Simulation summary

r²SCAN run on cubic PtMgLiSb (F-43m, No. 216) finished: magnetic moment = 0.00 μB/formula unit
r²SCAN+rVV10 run on monoclinic TiPt2SiS6 (C2/m, No. 12) finished: total spin moment per formula unit = 0.00 μB
BLYP run on hexagonal SnCoAg2 (P6_3/mmc, No. 194) (remark: doubtful) finished: magnetic moment = 0.00 μB per formula unit
MS2 run on hexagonal iron monostannide (FeSn) (P6/mmm, No. 191) finished: total spin moment per formula unit = 1.95 μB
r²SCAN run on cubic Pt3Yb (Pm-3m, No. 221) finished: total magnetic moment = 0.00 μB per formula unit
PBEsol run on trigonal Bi2Mn2Ca (P-3m1, No. 164) (remark: not the ground state; doubtful) finished: total magnetic moment = 8.39 μB/formula unit
r²SCAN+rVV10 run on trigonal InTl2Br3 (P-3m1, No. 164) finished: total magnetic moment = 0.00 μB per formula unit
r²SCAN run on monoclinic Cr4BaS7 (P2_1/c, No. 14) finished: total magnetic moment per formula unit = 0.00 μ_B